Simulation summary

MgPb$_{2}$Se$_{4}$Sn (C2/m, No. 12), pressurized to 1 GPa
functional: HSE06
d$_{max}$ from Pb to its first coordination shell: 3.184 angstrom
ΔV/V$_{0}$: -1.834 %